Simulation summary

r²SCAN run on Mg5In2Ga5 (space group C2/m) finished: indium 5s density of states at the Fermi energy per eV per indium atom = 0.11, indium 5p density of states at the Fermi energy per eV per indium atom = 0.41, gallium 4s density of states at the Fermi energy per eV per gallium atom = 0.11, gallium 4p density of states at the Fermi energy per eV per gallium atom = 0.36
r²SCAN run on γ-ZrNiH₃ (0 2 1) surface, no spin finished: E_surf = 1.36 J m⁻²